Calculated properties

A neutral Rh vacancy in Sr2RhO4 (space group I41/acd) (Rh-rich) was studied in r2SCAN meta-GGA, where its unrelaxed defect formation energy equals 5.91 eV and its net moment change equals 3 μB.
The point defect Mn_Lu in fergusonite LuNbO4 was studied in r2SCAN, against HSE06's band edges, where its donor energy level below the bottom of the conduction band equals 3.47 eV, its acceptor ionization energy ΔEA from the valence band edge equals 2.21 eV, its depth of the deepest CTL from the closest band edge equals 2.21 eV, its peak emission energy Eem of the defect equals 1.70 eV and its classical capture barrier equals 0.55 eV.
Within HSE06 hybrid DFT, trigonal Sr3Ga3Sn2TaO14 (space group P321, #150) is found to have a ΔEf of -2.31 eV/atom.
Within r2SCAN meta-GGA, hexagonal RaMnS3 (space group P63/mmc, #194) is found to have a Vzz at the Ra nucleus of 20.3 ×10²¹ V/m², an asymmetry parameter of the electric field gradient at Ra of 0.00, a Vzz at the Mn nucleus of -0.94 ×10²¹ V/m², an asymmetry parameter of the electric field gradient at Mn of 0.01, a magnitude of e²qQ/h at the Mn site of 7.50 MHz and a highest nuclear quadrupole resonance frequency of manganese of 2.25 MHz.